First-principles data

tetragonal barium metatitanate (P4mm), Hf_Ba by r²SCAN with HSE06 band edges (remark: further charges may be stable; By its imaginary polar vibration the perfect crystal would distort at 0 K, and these numbers are for the undistorted form) → transition level below conduction band (+2/+1) 0.00 eV, transition level below conduction band (+1/0) 0.00 eV
kesterite CZGeS (I-4), F_S by r²SCAN with HSE06 band edges (remark: further charges may be stable) → transition level above valence band (+1/-1) 0.98 eV, transition level below conduction band (+1/-1) 0.92 eV
AuPdRh2Mg4 (R-3m) by r2SCAN → absorption of a small sphere in water (400 to 700 nm) 22 μm²/μm³, absorption of a small sphere in water (700 to 1350 nm) 5.1 μm²/μm³
La2CaSrS4 (P2/m) by r²SCAN+rVV10 → interband ε2 (3 eV) 0.94, interband ε2 (5 eV) 3.4
Ti6CuCo5 (Cmmm), (100) biaxial strain, ε = -2% by PBEsol → longest distance from Ti to its first shell of neighbours 2.588 Å, strain normal to the (100) plane 2.297 %
Pm-3m TiIr3(100)/P-4m2 InGaAs2(001) [zincblende (100)] contact by r²SCAN+rVV10 with HSE06 band edges (remark: this method failed a lab check: a barrier's change between two metals on one substrate) → electron barrier 0.326 eV, hole barrier 0.233 eV
AlInCu2Te4 (I-4), holes by r²SCAN with spin–orbit coupling (remark: The undoped crystal's own electrons and holes change the coefficient by 10 μV/K or more up to 10¹⁸ per cm³ at 900 K, and the second set's often at heavier doping and lower temperature too. Those values hang on the gap, and on giving electrons and holes the same relaxation time. r2SCAN usually makes a gap too narrow. HSE06 gives these bands a gap of 1.34 eV) → highest power factor over relaxation time (300 K) 5.8 ×10¹⁰ W/(m K² s), highest power factor over relaxation time (600 K) 20 ×10¹⁰ W/(m K² s), highest power factor over relaxation time (900 K) 39 ×10¹⁰ W/(m K² s)
NaSiBO4 (P1) by r2SCAN → bulk modulus 92 GPa